{"compound": "A15 Cr₃Ir", "method": "AM05", "magnetization M [μB/atom]": 0.00}
{"compound": "AuGa2", "space_group": "Fm-3m", "method": "r2SCAN", "magnetization M [μB/atom]": 0.00}
{"compound": "rhombohedral vanadium disulfide (VS₂)", "space_group": "R3̄m", "system": "(0001) in-plane biaxial strain of +1.6%, no out-of-plane cell relaxation", "method": "r2SCAN+rVV10", "magnetization M [μB/atom]": 0.31}
{"compound": "tetragonal Cs₅CoSeO₂", "space_group": "P4/mmm", "method": "LDA+U", "magnetization M [μB/atom]": 0.22}
{"compound": "tetragonal CrPd₁₂Te₃", "space_group": "P4/mmm", "method": "r2SCAN", "magnetization M [μB/atom]": 0.00}
{"compound": "monoclinic MnFe₆Co₂", "space_group": "C2/m", "method": "r2SCAN", "magnetization M [μB/atom]": 2.55}
{"compound": "GeCu2O4", "space_group": "Fddd", "system": "+2% biaxial strain in the (110) plane, other dimensions held", "method": "r2SCAN", "magnetization M [μB/atom]": 0.00}
{"compound": "Na5CoF8", "space_group": "Cmmm", "method": "r2SCAN+U", "magnetization M [μB/atom]": 0.29}
{"compound": "UNi6Ge6", "space_group": "P6/mmm", "method": "PBEsol+SOC", "magnetization M [μB/atom]": 0.17}
{"compound": "tetragonal SrLaFe₂O₅", "space_group": "P4/mmm", "method": "r2SCAN", "magnetization M [μB/atom]": 0.97}
{"compound": "triclinic SrCuW₂O₈", "space_group": "P1̄", "method": "r2SCAN", "magnetization M [μB/atom]": 0.00}
{"compound": "monoclinic Mn₅SnBr₁₂", "space_group": "C2/m", "method": "r2SCAN+U+rVV10", "magnetization M [μB/atom]": 0.28}
{"compound": "monoclinic ferrous pyrophosphate (Fe₂P₂O₇)", "space_group": "P2₁/c", "system": "(010) slab, slab thickness = 9.8 Å", "method": "r2SCAN+rVV10", "magnetization M [μB/atom]": 0.73}
{"compound": "Tl2U3WO12", "space_group": "P-1", "method": "r2SCAN+U", "magnetization M [μB/atom]": 0.00}
{"compound": "tetragonal EuRh₂As₂", "space_group": "I4/mmm", "method": "r2SCAN", "magnetization M [μB/atom]": 0.00}
{"compound": "cubic Hf₆NbN₈", "space_group": "Fm3̄m", "method": "PBEsol", "magnetization M [μB/atom]": 0.00}
{"compound": "rhombohedral TiVO₃", "space_group": "R3̄", "method": "r2SCAN+U", "magnetization M [μB/atom]": 0.00}
{"compound": "Rb2VBr4Cl2", "space_group": "I4/mmm", "method": "r2SCAN+U+rVV10", "magnetization M [μB/atom]": 0.00}
{"compound": "CdI2-type manganese(II) iodide", "method": "BEEF-vdW", "remark": "in its own antiferromagnetic order", "magnetization M [μB/atom]": 0.00}
{"compound": "orthorhombic MnVO₃", "space_group": "Cmcm", "method": "r2SCAN+U", "magnetization M [μB/atom]": 1.20}
{"compound": "monoclinic Be₈Ge₈BiAs₃P₁₂", "space_group": "C2", "method": "r2SCANh", "magnetization M [μB/atom]": 0.00}
{"compound": "ErCuO2", "space_group": "P2/c", "method": "r2SCAN+U", "remark": "4f moments left out", "magnetization M [μB/atom]": 0.00}
{"compound": "tetragonal MgNi₈", "space_group": "I4/mmm", "method": "r2SCAN", "magnetization M [μB/atom]": 0.52}
{"compound": "monoclinic Ca₃MnFe₂O₈", "space_group": "P2₁", "method": "r2SCAN+U", "magnetization M [μB/atom]": 0.00}